Calculated properties

| crystal | space group | system | method | Sn Mössbauer isomer shift with respect to CaSnO3 or SnO2 [mm/s] | ΔE_Q(Sn) [mm/s] | EFG tensor eigenvalue V_zz for Sn [×10²¹ V/m²] | tin electric field gradient (EFG) asymmetry parameter |
|---|---|---|---|---|---|---|---|
| CoGaSn2Te | P4/mmm, No. 123 | Mössbauer hyperfine parameters of 119Sn | r2SCAN meta-GGA | 2.71 | 4.23 | -51.0 | 0.08 |
| In6Ga2Sn | C2/m, No. 12 | Mössbauer hyperfine parameters of 119Sn | r2SCAN meta-GGA | 2.68 | 0.47 | -5.11 | 0.83 |
| Eu5Sn2As6 | Pbam | 119Sn Mössbauer spectrum | r2SCAN+rVV10 | 1.79 | 0.27 | -3.18 | 0.18 |
| SrAu2SnGe | P4/nmm, No. 129 | Mössbauer hyperfine parameters of 119Sn | r2SCAN meta-GGA | 2.21 | 0.87 | -10.5 | 0.00 |
| Ba2Cu2Sn | C2/c | 119Sn Mössbauer spectrum | r2SCAN meta-GGA | 1.84 | -0.68 | 8.03 | 0.31 |